Calculated properties

DFT (r2SCAN) predicts that Hf2AlGe3 (space group Amm2, No. 38) has a wavelength at the reflectance minimum of 650 nm and a dip reflectance of 50 %.